{"compound": "Mg3Cu4Sn", "space_group": "I4/mmm", "system": "on the lattice of Mg3Cu4Al", "method": "HSE06 hybrid DFT", "calculated bandgap [eV]": 0.00}
{"compound": "ZnSb2F12", "space_group": "P-1", "system": "(011) surface, ending in F over F and F, from the bulk band edges", "method": "r2SCAN+rVV10", "CBM depth below vacuum [eV]": 6.26}
{"compound": "ordered Sr0.5Ca0.5Se3", "space_group": "#81", "method": "DFT-LDA", "harmonic average of the effective mass of holes over crystal directions [m_e]": 1.166}
{"compound": "Ba2GeSi2", "space_group": "#12", "method": "r2SCAN meta-GGA", "Ba 5p PDOS per atom integrated over occupied states": 6.0, "occupied Ba 5p band center relative to the Fermi level [eV]": -13.83, "Ge 4s PDOS per atom integrated over occupied states": 1.5, "occupied Ge 4s band center relative to the Fermi level [eV]": -8.56, "Ge 4p PDOS per atom integrated over occupied states": 3.3, "occupied Ge 4p band center relative to the Fermi level [eV]": -2.83}
{"compound": "Pd3NiCu2", "space_group": "#123", "system": "(110) slab, 8.3 Å slab", "method": "HSE06 hybrid DFT", "net magnetization [Bohr magnetons per atom]": 0.30}
{"compound": "Mg6Rh2Ag", "space_group": "P-3m1", "method": "r2SCAN meta-GGA", "ħω_p (intraband, unscreened) [eV]": 5.55, "lowest unscreened intraband plasma energy over electric-field directions [eV]": 5.29, "lowest plasmon excitation energy [eV]": 11.97, "−ε1/ε2 at 633 nm": 0.39, "solar absorptivity of the opaque material [%]": 33, "visible light transmission (VLT) through a 10 nm film [%]": 34}
{"compound": "SrIn2Ga", "space_group": "#129", "method": "r2SCAN meta-GGA", "worst-axis resistivity scaling figure of merit ρ0 × λ [×10⁻¹⁶ Ω m²]": 45.2}
{"compound": "Ag3BiO3", "space_group": "I41", "system": "Bi on Ag's site, site 8b at 0.03 0.59 0.12", "method": "r2SCAN with HSE06 band edges", "remark": "further charges may be stable", "(+2/0) level relative to the valence band maximum [eV]": 1.74, "(+2/0) level's depth below the conduction band minimum [eV]": 0.88, "(0/-1) level relative to the valence band maximum [eV]": 1.84, "(0/-1) level's depth below the conduction band minimum [eV]": 0.78, "(-1/-2) level relative to the valence band maximum [eV]": 1.88, "(-1/-2) level's depth below the conduction band minimum [eV]": 0.74}